Calculated properties

Compound; Symmetry; Functional; Result
Fe3Al2Si4; Cmcm; B3LYP; "conventional cell volume 446.8 Å³; number of atoms in the cell 36"
Co2NiSn4; R-3m; HSE06 hybrid DFT; "volume of the unit cell (hexagonal axes, 21 atoms) 372.8 Å³; volume per atom 17.75 Å³"
ZnAc2O4; I4/mmm; HSE06 hybrid DFT; "unit cell volume 207.5 Å³; number of atoms in the cell 14; volume per atom 14.82 Å³"
HfZrPt4; F-43m; PET-OMat-S (machine-learned potential); "unit-cell volume 421.6 Å³; number of formula units Z 4; volume per atom 17.57 Å³"
BaCdOS; Cmcm; GGA-PBEsol; "cell volume V 335.4 Å³; number of formula units Z 4"
Ca3HgTl; Pmc21; r2SCAN meta-GGA; "unit cell volume 309.6 Å³; number of atoms in the cell 10; volume per atom 30.96 Å³"
MnB4 (manganese tetraboride); Immm; HSE06 hybrid DFT; "volume of the conventional unit cell 71.81 Å³; number of formula units Z 2"
Ga5NP3As; R3m; GGA-PBEsol; "unit cell volume (hexagonal axes) 564.2 Å³; number of atoms in the cell 30"